DFT (r2SCAN) run on orthorhombic TiCoP (Pnma) finished: vibrational contribution to the entropy at 50 K = 1.2 J/(mol K), vibrational contribution to the entropy at 100 K = 10.5 J/(mol K), vibrational contribution to the entropy at 200 K = 37.8 J/(mol K), vibrational contribution to the entropy at 298 K = 61.2 J/(mol K), vibrational contribution to the entropy at 600 K = 108.9 J/(mol K), vibrational contribution to the entropy at 1000 K = 146.1 J/(mol K)
DFT (r2SCAN) run on ZnPdTeO6 (P-31c) finished: vibrational contribution to the entropy at 50 K = 9.0 J/(mol K), vibrational contribution to the entropy at 100 K = 36.0 J/(mol K), vibrational contribution to the entropy at 200 K = 98.1 J/(mol K), vibrational contribution to the entropy at 298 K = 155.7 J/(mol K), vibrational contribution to the entropy at 600 K = 287.1 J/(mol K), vibrational contribution to the entropy at 1000 K = 395.1 J/(mol K)
r²SCAN+rVV10 run on monoclinic MgHg₂Te₃ (Cc) finished: vibrational contribution to the entropy at 50 K = 78.0 J/(mol K), vibrational contribution to the entropy at 100 K = 147.0 J/(mol K), vibrational contribution to the entropy at 200 K = 237.0 J/(mol K), vibrational contribution to the entropy at 298 K = 294.0 J/(mol K), vibrational contribution to the entropy at 600 K = 397.2 J/(mol K), vibrational contribution to the entropy at 1000 K = 472.8 J/(mol K)
DFT (r2SCAN) run on tetragonal U₂RuC₂ (I4/mmm) finished: vibrational contribution to the entropy at 50 K = 15.5 J/(mol K), vibrational contribution to the entropy at 100 K = 49.0 J/(mol K), vibrational contribution to the entropy at 200 K = 103.0 J/(mol K), vibrational contribution to the entropy at 298 K = 143.5 J/(mol K), vibrational contribution to the entropy at 600 K = 223.5 J/(mol K), vibrational contribution to the entropy at 1000 K = 285.5 J/(mol K)
r²SCAN+U run on Al4Cr2O9 (P-3c1) finished: vibrational contribution to the entropy at 50 K = 2 J/(mol K), vibrational contribution to the entropy at 100 K = 16 J/(mol K), vibrational contribution to the entropy at 200 K = 86 J/(mol K), vibrational contribution to the entropy at 298 K = 168 J/(mol K), vibrational contribution to the entropy at 600 K = 375 J/(mol K), vibrational contribution to the entropy at 1000 K = 552 J/(mol K)
r²SCAN+rVV10 run on CsSmS2 (R-3m) finished: vibrational contribution to the entropy at 50 K = 23.6 J/(mol K), vibrational contribution to the entropy at 100 K = 60.0 J/(mol K), vibrational contribution to the entropy at 200 K = 115.2 J/(mol K), vibrational contribution to the entropy at 298 K = 152.0 J/(mol K), vibrational contribution to the entropy at 600 K = 220.0 J/(mol K), vibrational contribution to the entropy at 1000 K = 270.4 J/(mol K)
DFT (r2SCAN) run on double perovskite Sr₂ZnUO₆ finished: vibrational contribution to the entropy at 50 K = 21 J/(mol K), vibrational contribution to the entropy at 100 K = 74 J/(mol K), vibrational contribution to the entropy at 200 K = 175 J/(mol K), vibrational contribution to the entropy at 298 K = 253 J/(mol K), vibrational contribution to the entropy at 600 K = 412 J/(mol K), vibrational contribution to the entropy at 1000 K = 535 J/(mol K)
r²SCAN+rVV10 run on BaTeF (C2/m) finished: vibrational contribution to the entropy at 50 K = 21.0 J/(mol K), vibrational contribution to the entropy at 100 K = 51.6 J/(mol K), vibrational contribution to the entropy at 200 K = 95.1 J/(mol K), vibrational contribution to the entropy at 298 K = 123.3 J/(mol K), vibrational contribution to the entropy at 600 K = 174.6 J/(mol K), vibrational contribution to the entropy at 1000 K = 212.4 J/(mol K)
DFT (r2SCAN) run on hexagonal Ca₆CoN₅ (P6₃/mcm) finished: vibrational contribution to the entropy at 50 K = 13 J/(mol K), vibrational contribution to the entropy at 100 K = 62 J/(mol K), vibrational contribution to the entropy at 200 K = 176 J/(mol K), vibrational contribution to the entropy at 298 K = 269 J/(mol K), vibrational contribution to the entropy at 600 K = 458 J/(mol K), vibrational contribution to the entropy at 1000 K = 607 J/(mol K)
DFT (r2SCAN) run on monoclinic FeRuP₄ (P2/m) finished: vibrational contribution to the entropy at 50 K = 2.4 J/(mol K), vibrational contribution to the entropy at 100 K = 16.2 J/(mol K), vibrational contribution to the entropy at 200 K = 64.2 J/(mol K), vibrational contribution to the entropy at 298 K = 108.6 J/(mol K), vibrational contribution to the entropy at 600 K = 202.2 J/(mol K), vibrational contribution to the entropy at 1000 K = 276.0 J/(mol K)
r²SCAN+rVV10 run on tetragonal FeIn₂S₄ (I4̄2m) finished: vibrational contribution to the entropy at 50 K = 31.5 J/(mol K), vibrational contribution to the entropy at 100 K = 79.8 J/(mol K), vibrational contribution to the entropy at 200 K = 163.1 J/(mol K), vibrational contribution to the entropy at 298 K = 223.3 J/(mol K), vibrational contribution to the entropy at 600 K = 338.8 J/(mol K), vibrational contribution to the entropy at 1000 K = 427.0 J/(mol K)
DFT (r2SCAN) run on cubic Sr₁₁In₇ (Fm3̄m) finished: vibrational contribution to the entropy at 50 K = 198 J/(mol K), vibrational contribution to the entropy at 100 K = 443 J/(mol K), vibrational contribution to the entropy at 200 K = 734 J/(mol K), vibrational contribution to the entropy at 298 K = 909 J/(mol K), vibrational contribution to the entropy at 600 K = 1220 J/(mol K), vibrational contribution to the entropy at 1000 K = 1451 J/(mol K)
DFT (r2SCAN) run on tetragonal Nb₃Si₂ (P4/mbm) finished: vibrational contribution to the entropy at 50 K = 5.5 J/(mol K), vibrational contribution to the entropy at 100 K = 29.5 J/(mol K), vibrational contribution to the entropy at 200 K = 81.5 J/(mol K), vibrational contribution to the entropy at 298 K = 122.5 J/(mol K), vibrational contribution to the entropy at 600 K = 203.5 J/(mol K), vibrational contribution to the entropy at 1000 K = 266.0 J/(mol K)
r²SCAN+rVV10 run on trigonal In₂S (P31m) finished: vibrational contribution to the entropy at 50 K = 30.9 J/(mol K), vibrational contribution to the entropy at 100 K = 67.2 J/(mol K), vibrational contribution to the entropy at 200 K = 113.7 J/(mol K), vibrational contribution to the entropy at 298 K = 142.5 J/(mol K), vibrational contribution to the entropy at 600 K = 194.1 J/(mol K), vibrational contribution to the entropy at 1000 K = 232.2 J/(mol K)
DFT (r2SCAN) run on monoclinic CaAlF₅ (P2₁/c) finished: vibrational contribution to the entropy at 50 K = 9.8 J/(mol K), vibrational contribution to the entropy at 100 K = 36.4 J/(mol K), vibrational contribution to the entropy at 200 K = 96.6 J/(mol K), vibrational contribution to the entropy at 298 K = 147.0 J/(mol K), vibrational contribution to the entropy at 600 K = 254.8 J/(mol K), vibrational contribution to the entropy at 1000 K = 340.2 J/(mol K)
r²SCAN+U run on orthorhombic NiGaAlO₄ (Imma) finished: vibrational contribution to the entropy at 50 K = 2.1 J/(mol K), vibrational contribution to the entropy at 100 K = 15.4 J/(mol K), vibrational contribution to the entropy at 200 K = 57.4 J/(mol K), vibrational contribution to the entropy at 298 K = 100.1 J/(mol K), vibrational contribution to the entropy at 600 K = 200.9 J/(mol K), vibrational contribution to the entropy at 1000 K = 284.2 J/(mol K)
DFT (r2SCAN) run on orthorhombic Fe₂Ni (Cmcm) finished: vibrational contribution to the entropy at 50 K = 3.9 J/(mol K), vibrational contribution to the entropy at 100 K = 20.1 J/(mol K), vibrational contribution to the entropy at 200 K = 55.5 J/(mol K), vibrational contribution to the entropy at 298 K = 81.6 J/(mol K), vibrational contribution to the entropy at 600 K = 131.4 J/(mol K), vibrational contribution to the entropy at 1000 K = 169.2 J/(mol K)
DFT (r2SCAN) run on triclinic Na₄TiO₄ (P1̄) finished: vibrational contribution to the entropy at 50 K = 9.9 J/(mol K), vibrational contribution to the entropy at 100 K = 47.7 J/(mol K), vibrational contribution to the entropy at 200 K = 132.3 J/(mol K), vibrational contribution to the entropy at 298 K = 199.8 J/(mol K), vibrational contribution to the entropy at 600 K = 340.2 J/(mol K), vibrational contribution to the entropy at 1000 K = 450.0 J/(mol K)
r²SCAN+U run on rhombohedral MoSiP₃O₁₁ (R3̄c) finished: vibrational contribution to the entropy at 50 K = 16 J/(mol K), vibrational contribution to the entropy at 100 K = 58 J/(mol K), vibrational contribution to the entropy at 200 K = 150 J/(mol K), vibrational contribution to the entropy at 298 K = 235 J/(mol K), vibrational contribution to the entropy at 600 K = 440 J/(mol K), vibrational contribution to the entropy at 1000 K = 621 J/(mol K)
DFT (r2SCAN) run on monoclinic AuGeSiP₃ (Cm) finished: vibrational contribution to the entropy at 50 K = 22.8 J/(mol K), vibrational contribution to the entropy at 100 K = 56.4 J/(mol K), vibrational contribution to the entropy at 200 K = 118.8 J/(mol K), vibrational contribution to the entropy at 298 K = 166.8 J/(mol K), vibrational contribution to the entropy at 600 K = 263.4 J/(mol K), vibrational contribution to the entropy at 1000 K = 337.8 J/(mol K)
DFT (r2SCAN) run on ZnC4O4·2H2O (C2/c) finished: vibrational contribution to the entropy at 50 K = 20 J/(mol K), vibrational contribution to the entropy at 100 K = 66 J/(mol K), vibrational contribution to the entropy at 200 K = 154 J/(mol K), vibrational contribution to the entropy at 298 K = 226 J/(mol K), vibrational contribution to the entropy at 600 K = 394 J/(mol K), vibrational contribution to the entropy at 1000 K = 544 J/(mol K)
DFT (r2SCAN) run on tetragonal KCuO (I4/mmm) finished: vibrational contribution to the entropy at 50 K = 10.2 J/(mol K), vibrational contribution to the entropy at 100 K = 32.1 J/(mol K), vibrational contribution to the entropy at 200 K = 66.6 J/(mol K), vibrational contribution to the entropy at 298 K = 90.9 J/(mol K), vibrational contribution to the entropy at 600 K = 139.2 J/(mol K), vibrational contribution to the entropy at 1000 K = 176.4 J/(mol K)
r²SCAN+rVV10 run on monoclinic (C₆H₈N₄)I₂ (C2/m) finished: vibrational contribution to the entropy at 50 K = 52 J/(mol K), vibrational contribution to the entropy at 100 K = 116 J/(mol K), vibrational contribution to the entropy at 200 K = 204 J/(mol K), vibrational contribution to the entropy at 298 K = 274 J/(mol K), vibrational contribution to the entropy at 600 K = 456 J/(mol K), vibrational contribution to the entropy at 1000 K = 638 J/(mol K)
DFT (r2SCAN) run on monoclinic PN₂H (P2/c) finished: vibrational contribution to the entropy at 50 K = 1.2 J/(mol K), vibrational contribution to the entropy at 100 K = 6.4 J/(mol K), vibrational contribution to the entropy at 200 K = 21.6 J/(mol K), vibrational contribution to the entropy at 298 K = 37.6 J/(mol K), vibrational contribution to the entropy at 600 K = 80.0 J/(mol K), vibrational contribution to the entropy at 1000 K = 120.4 J/(mol K)